DFT results

Crystal, Space group, Method, Remark, Result
Li2ZnSnS4, Pc, GGA-PBEsol, -, unit cell volume 339.1 Å³; number of formula units Z 2
MgLi₄N₂, "R3̄m, rhombohedral", r²SCAN, -, "unit cell volume (hexagonal axes, 42 atoms) 390.6 Å³"
Mo₃Hf, "P4/mmm, tetragonal", HSE, -, unit-cell volume 66.03 Å³; number of formula units Z 1
TiNbTaSi₆, "P2, monoclinic", GGA-PBEsol, -, volume of the conventional unit cell (9 atoms) 127.5 Å³
Ho₄B₂O₉, "C2, monoclinic", GGA-PBE, -, unit-cell volume 386.1 Å³; number of formula units Z 2
Cu₃Ni₄Co, "P2/m, monoclinic", PET-OMat-S (machine-learned potential), -, unit-cell volume 89.02 Å³; number of formula units Z 1
AlGaIn₃As₃Sb₂, "Cm, monoclinic", GGA-PBEsol, -, volume of the unit cell 1131 Å³; number of formula units Z 4
niningerite (MgS), -, GGA-PBEsol, -, unit cell volume 139.0 Å³; number of atoms in the cell 8; volume per atom 17.37 Å³
Ba13Y6F43, R3, r²SCAN, -, "cell volume V (hexagonal axes, Z = 3) 3043 Å³; volume per atom 16.36 Å³"
CuAlSn2P4, I-42m, r²SCAN+rVV10, -, unit cell volume (16 atoms) 349.3 Å³; volume per atom 21.83 Å³
CoNiBe2, P4/mmm, r²SCAN, -, unit-cell volume 34.24 Å³; number of atoms in the cell 4; volume per atom 8.560 Å³
RuNbZr, "I4mm, tetragonal", HISS, -, unit cell volume 105.0 Å³; number of atoms in the cell 6
SiO₂, "C2/m, monoclinic", r²SCAN, -, unit cell volume 343.7 Å³; number of formula units Z 8; volume per atom 14.32 Å³
rutile PtO₂, -, GGA-PBE, -, unit cell volume (Z = 2) 68.28 Å³; volume per atom 11.38 Å³
FePO₄, "P6₄22, hexagonal", r²SCAN, -, unit-cell volume 288.0 Å³; number of atoms in the cell 18
Ru₄MoNb₃Li₃Ge₄, "R3m, rhombohedral", HSE, -, conventional cell volume (hexagonal axes) 647.1 Å³; number of atoms in the cell 45
L21 MnCo₂Si, -, r²SCAN, -, cell volume V 173.9 Å³; number of atoms in the cell 16
Ag₄PtPd₃, "C222, orthorhombic", r²SCAN, -, unit cell volume 256.5 Å³; number of formula units Z 2
ZnMg₂La₃, "Cmmm, orthorhombic", r²SCAN, -, cell volume V 355.2 Å³; number of formula units Z 2; volume per atom 29.60 Å³
cubic K₃Sb, -, PET-OMAD-S (machine-learned potential), -, cell volume V 588.8 Å³; number of atoms in the cell 16
Zn₂STe, "I4̄2d, tetragonal", GGA-PBEsol, -, conventional cell volume 370.3 Å³; number of formula units Z 4
Sn3Ge7, R3m, r²SCAN+rVV10, -, unit cell volume (hexagonal axes) 785.3 Å³; number of formula units Z 3
CuAl2-type Sn₂Fe, -, r²SCAN+rVV10, doubtful, volume of the unit cell 227.6 Å³; number of atoms in the cell 12
Bi₆ThCe₂Sr₃, "C2/m, monoclinic", r²SCAN+rVV10, -, unit-cell volume (24 atoms) 871.7 Å³; volume per atom 36.32 Å³